Simulation summary

r2SCAN gives Dy4Zr3O12 (P-1) (remark: 4f levels left out) a calculated energy gap of 4.7 eV.

r²SCAN+U+rVV10 gives FrKMnBr4 (francium potassium manganese bromide) (P21/m, no. 11) a conduction-band density-of-states effective mass of 0.38 m_e, an effective conduction band density of states (300 K) of 5.9e+18 per cm³, a ΔE to next CB (same spin) of 0.29 eV, a m_h of 1.4 m_e, a density-of-states mass m_d* for holes of 3.8 m_e and a N_v at room temperature of 1.9e+20 per cm³.

r2SCAN predicts that FeNiPdPt (I-4m2) has a reflectivity (450 nm) of 66 %, a reflectivity (550 nm) of 67 %, a reflectivity (633 nm) of 68 % and a reflectivity (650 nm) of 68 %.

r²SCAN+rVV10 predicts that AlGeS (R-3m, no. 166) (at a temperature of 600 K) has a frequency at 50% cumulative lattice thermal conductivity of 68 cm⁻¹ and a frequency at 90% cumulative lattice thermal conductivity of 175 cm⁻¹.